DFT results

With spin-polarised G0W0@r²SCAN (with r²SCAN+U's spin-orbit coupling added), we obtain for copper(II) metavanadate (CuV2O6) (P-1) (start: r²SCAN) a r2SCAN+G0W0 band gap with SOC of 2.72 eV, an energy separation between spin-up and spin-down conduction band minima from single-shot GW on r2SCAN with SOC of 0.00 eV and an E(lowest empty d) − E_CBM (G₀W₀/r²SCAN + SOC) of 0.00 eV.